DFT results

[r2SCAN+rVV10] orthorhombic CdCsNdTe3 (space group Cmcm): band centre from the valence band top (filled shells, Te 5s) = -10.33 eV, electrons per atom (filled shells, Te 5p) = 4.8, band centre from the valence band top (filled shells, Te 5p) = -1.66 eV
[r2SCAN+rVV10] monoclinic MnS4Sb2: band centre from the valence band top (filled shells, S 3p) = -3.42 eV
[r2SCAN+rVV10] Tl5Te2At (space group I4/mcm): band centre from the valence band top (filled shells, Te 5p) = -2.01 eV, electrons per atom (filled shells, At 6p) = 5.1, band centre from the valence band top (filled shells, At 6p) = -2.62 eV
[r2SCAN+rVV10] monoclinic Ag2CaCl8Tl (space group P2/m): band centre from the valence band top (filled shells, Cl 3p) = -2.40 eV